LaNiGaN (lanthanum nickel gallium nitride) [P4/nmm] by r²SCAN -> field gradient Vzz (La) 1.58 ×10²¹ V/m², field gradient's asymmetry (La) 0.00, quadrupole coupling size (La) 7.86 MHz, highest NQR line (La) 1.68 MHz, field gradient Vzz (Ni) -0.35 ×10²¹ V/m², field gradient's asymmetry (Ni) 0.00
C₂₀H₁₂N₆O₂ [P2₁/c] by r2SCAN+rVV10 -> field gradient Vzz (O) 12.9 ×10²¹ V/m², field gradient's asymmetry (O) 0.07, quadrupole coupling size (O) 7.99 MHz, highest NQR line (O) 2.39 MHz
Y₃Ni₂Si₃ (yttrium nickel silicide) [Cmcm] by r²SCAN -> field gradient Vzz (Ni) 2.58 ×10²¹ V/m², field gradient's asymmetry (Ni) 0.87, quadrupole coupling size (Ni) 10.1 MHz, highest NQR line (Ni) 5.64 MHz
CH₄LiN₃ [P2₁/c] by r2SCAN+rVV10 -> field gradient Vzz (Li) 0.07 ×10²¹ V/m², field gradient's asymmetry (Li) 0.63, quadrupole coupling size (Li) 0.068 MHz, highest NQR line (Li) 0.036 MHz, field gradient Vzz (C) 3.20 ×10²¹ V/m², field gradient's asymmetry (C) 0.70
BaAgAuSe2 [Cmme] by r2SCAN+rVV10 -> field gradient Vzz (Ag) -2.11 ×10²¹ V/m², field gradient's asymmetry (Ag) 0.81, field gradient Vzz (Ba) 1.13 ×10²¹ V/m², quadrupole coupling size (Ba) 6.43 MHz, highest NQR line (Ba) 3.22 MHz
BaPtSi4 [C2/m] by r²SCAN -> field gradient Vzz (Ba) 6.84 ×10²¹ V/m², field gradient's asymmetry (Ba) 0.63, quadrupole coupling size (Ba) 39.0 MHz, highest NQR line (Ba) 20.7 MHz
La3Rh2Ge4 [C2/m] by r²SCAN -> field gradient Vzz (Rh) 5.18 ×10²¹ V/m², field gradient's asymmetry (Rh) 0.67
C₁₀H₁₃NO₄ [P-1] by r2SCAN+rVV10 -> field gradient Vzz (N) -6.96 ×10²¹ V/m², field gradient's asymmetry (N) 0.36, quadrupole coupling size (N) 3.44 MHz, highest NQR line (N) 2.89 MHz
Ba₂Cr₇O₁₄ (barium chromium oxide) [R-3m] by r2SCAN+U -> field gradient Vzz (Ba) 0.02 ×10²¹ V/m²
Ge₂SnTe₃Y₆ [C2/m] by r2SCAN+rVV10 -> field gradient Vzz (Sn) 3.13 ×10²¹ V/m², field gradient's asymmetry (Sn) 0.53, field gradient Vzz (Ge) 0.79 ×10²¹ V/m², field gradient's asymmetry (Ge) 0.07, quadrupole coupling size (Ge) 3.76 MHz, highest NQR line (Ge) 0.626 MHz
TlCaYCl₆ (thallium calcium yttrium chloride) [P-31c] by r2SCAN+rVV10 -> field gradient Vzz (Y) 0.179 ×10²¹ V/m², field gradient's asymmetry (Y) 0.00, field gradient Vzz (Cl) -3.41 ×10²¹ V/m², field gradient's asymmetry (Cl) 0.68, quadrupole coupling size (Cl) 6.75 MHz, highest NQR line (Cl) 3.62 MHz
Pb₂USe₄ (lead uranium selenide) [Pbam] by r2SCAN+rVV10 -> field gradient Vzz (Pb) -6.02 ×10²¹ V/m², field gradient's asymmetry (Pb) 0.72
RbNaMo3O10 [Pnma] by r²SCAN -> field gradient Vzz (Rb) -1.57 ×10²¹ V/m², field gradient's asymmetry (Rb) 0.62, quadrupole coupling size (Rb) 5.05 MHz, highest NQR line (Rb) 2.68 MHz, field gradient Vzz (Na) 0.84 ×10²¹ V/m², field gradient's asymmetry (Na) 0.67
C₄H₁₄Cl₂N₂S₂Te [P-1] by r2SCAN+rVV10 -> field gradient Vzz (Te) -112 ×10²¹ V/m², field gradient's asymmetry (Te) 0.29
Sr₂Cu intermetallic [C2/m] by r²SCAN -> field gradient Vzz (Cu) -2.87 ×10²¹ V/m², field gradient's asymmetry (Cu) 0.53, quadrupole coupling size (Cu) 15.3 MHz, highest NQR line (Cu) 8.00 MHz
Hg₂Mo₂O₉Te [P2₁/c] by r²SCAN -> field gradient Vzz (Te) -50.5 ×10²¹ V/m², field gradient's asymmetry (Te) 0.33
SrCaPt2Ga4 [Amm2] by r²SCAN -> field gradient Vzz (Sr) 6.78 ×10²¹ V/m², field gradient's asymmetry (Sr) 0.98, quadrupole coupling size (Sr) 50.0 MHz, highest NQR line (Sr) 7.64 MHz, field gradient Vzz (Ca) -3.16 ×10²¹ V/m², field gradient's asymmetry (Ca) 0.94
C8H2I3NO4Pb [P31] by r2SCAN+rVV10 -> field gradient Vzz (Pb) 9.02 ×10²¹ V/m², field gradient's asymmetry (Pb) 0.94, field gradient Vzz (N) -7.44 ×10²¹ V/m², field gradient's asymmetry (N) 0.43, quadrupole coupling size (N) 3.68 MHz, highest NQR line (N) 3.15 MHz
C₃Na₃O₉Y [Ama2] by r²SCAN -> field gradient Vzz (Y) -1.71 ×10²¹ V/m², field gradient's asymmetry (Y) 0.63
Cs₂LiIrCl₆ (cesium lithium iridium chloride) [P-3m1] by r2SCAN+rVV10 -> field gradient Vzz (Cs) 4.60 ×10²¹ V/m², field gradient's asymmetry (Cs) 0.00, quadrupole coupling size (Cs) 0.381 MHz, highest NQR line (Cs) 0.082 MHz, field gradient Vzz (Li) 0.022 ×10²¹ V/m², field gradient's asymmetry (Li) 0.00
Lu₃Pt₄ intermetallic [R-3] by r²SCAN -> field gradient Vzz (Lu) -7.61 ×10²¹ V/m², field gradient's asymmetry (Lu) 0.74, quadrupole coupling size (Lu) 642 MHz, highest NQR line (Lu) 130 MHz
Y₄ScSe₅ (yttrium scandium selenide) [I4/mmm] by r²SCAN -> field gradient Vzz (Sc) -1.36 ×10²¹ V/m², field gradient's asymmetry (Sc) 0.00, quadrupole coupling size (Sc) 7.23 MHz, highest NQR line (Sc) 1.55 MHz
Sc2CuAs [P21/m] by r²SCAN -> field gradient Vzz (Cu) 3.45 ×10²¹ V/m², field gradient's asymmetry (Cu) 0.68, quadrupole coupling size (Cu) 18.4 MHz, highest NQR line (Cu) 9.86 MHz, field gradient Vzz (As) 1.65 ×10²¹ V/m², field gradient's asymmetry (As) 0.38
Zr₂Pt₂Ga intermetallic [C2/c] by r²SCAN -> field gradient Vzz (Zr) 3.24 ×10²¹ V/m², field gradient's asymmetry (Zr) 0.41, quadrupole coupling size (Zr) 13.8 MHz, highest NQR line (Zr) 4.01 MHz, field gradient Vzz (Ga) -2.00 ×10²¹ V/m², field gradient's asymmetry (Ga) 0.46